Calculated properties

HSE06 hybrid DFT predicts that MoBaSiO6 (Fddd) has a total magnetic moment per atom of 0.00 μ_B/atom.
r2SCAN meta-GGA gives In2Hf3B4 (P-3m1) a total magnetic moment per atom of 0.00 μ_B/atom.
r2SCAN meta-GGA predicts that Ti2MgO4 (R3m) has a total magnetic moment per atom of 0.00 μ_B/atom.
BLYP gives Al3Mn (P42/mnm) (+1.6% biaxial strain in the (001) plane) a total magnetic moment per atom of 0.24 μ_B/atom.
HISS predicts that Ni4PdCo (P3m1) (+1.2% uniaxial strain along [11-20]) (remark: doubtful: the cell isn't fully relaxed) has a total magnetic moment per atom of 1.03 μ_B/atom.
optB86b-vdW+U+SOC predicts that MnK2CsSe4 (I-42m) has a total magnetic moment per atom of 0.25 μ_B/atom.
WC gives Sn4CoFe3 (Im-3m) (remark: not the ground state) a total magnetic moment per atom of 0.22 μ_B/atom.
HSE06 hybrid DFT predicts that the (100) Ni5Pt4 surface (I4/mmm) (15.6 Å film) (remark: doubtful: the cells may be in different spin or electronic states, so their differences needn't come from the stated change) has a total magnetic moment per atom of 0.75 μ_B/atom.
HSE06 hybrid DFT predicts that the (11-20) AlCu6Co surface (R-3m) (4.0 Å film) has a total magnetic moment per atom of 0.22 μ_B/atom.
r2SCAN meta-GGA gives Rb2(PF6)F2 (C2/m) a total magnetic moment per atom of 0.09 μ_B/atom.
GGA-PBEsol predicts that rock-salt MgS (Fm-3m) has a total magnetic moment per atom of 0.00 μ_B/atom.
r2SCAN meta-GGA gives Ir2CoMn (P63/mmc) a total magnetic moment per atom of 0.00 μ_B/atom.
r2SCAN+rVV10 gives NpNaCsBr6 (P-31c) a total magnetic moment per atom of 0.33 μ_B/atom.
r2SCAN+SOC predicts that MnRh2Ga4 (P4/mmm) has a total magnetic moment per atom of 0.00 μ_B/atom.
r2SCAN+rVV10 predicts that CuHoTeS (P3m1) (remark: 4f moments left out) has a total magnetic moment per atom of 0.00 μ_B/atom.
r2SCANh gives Ca2Sn2OsO24S5 (P1) (remark: the magnetic order is undecided) a total magnetic moment per atom of 0.06 μ_B/atom.
r2SCAN meta-GGA gives EuNb8O14 (Pbam) a total magnetic moment per atom of 0.30 μ_B/atom.
GGA-PBEsol predicts that ZnMn3Ca4 (Pmm2) has a total magnetic moment per atom of 1.28 μ_B/atom.
r2SCAN meta-GGA gives ScCuO (P-1) a total magnetic moment per atom of 0.00 μ_B/atom.
GGA-PBEsol predicts that CoFe3Si4 (P3) (remark: the magnetic order is undecided) has a total magnetic moment per atom of 0.13 μ_B/atom.
BEEF-vdW gives Ir2Mn (Cmmm) (+3.6% uniaxial strain along [010], other dimensions held) a total magnetic moment per atom of 0.87 μ_B/atom.
r2SCAN+U gives VPb2OF6 (C2/c) a total magnetic moment per atom of 0.10 μ_B/atom.
r2SCAN meta-GGA gives Co2Pt9Zn (P4/mmm) a total magnetic moment per atom of 0.49 μ_B/atom.
r2SCAN meta-GGA gives NaMnSe2O8 (C2/m) a total magnetic moment per atom of 0.00 μ_B/atom.
PBE+U gives Mn7SiO12 (I41/acd) a total magnetic moment per atom of 1.45 μ_B/atom.
r2SCAN meta-GGA predicts that Hf4BiEu3O14 (R-3m) has a total magnetic moment per atom of 0.82 μ_B/atom.
r2SCAN meta-GGA predicts that Al3Ru2Co (P4/mmm) has a total magnetic moment per atom of 0.00 μ_B/atom.
r2SCAN meta-GGA predicts that Pd5Mn2Ge (Pbam) has a total magnetic moment per atom of 0.00 μ_B/atom.
vdW-DF3-opt2 gives Nb3Te2 (I4/mmm) a total magnetic moment per atom of 0.00 μ_B/atom.
r2SCAN+U predicts that Cr2MnZnO6 (R3) has a total magnetic moment per atom of 0.90 μ_B/atom.
WC predicts that Gd3CaSe4 (Cmmm) (remark: not the ground state) has a total magnetic moment per atom of 2.56 μ_B/atom.
optB86b-vdW predicts that Ge2Se3 (R-3m) has a total magnetic moment per atom of 0.00 μ_B/atom.